1. antiperovskite Ca3NSb: PET-OMAD-S (machine-learned potential) lowest zone-centre optic mode frequency (negative when imaginary) 116.1 1/cm, κ_l,avg (300 K) 6.019 W m⁻¹ K⁻¹, average κ_L at 300 K (isotopically pure) 6.112 W m⁻¹ K⁻¹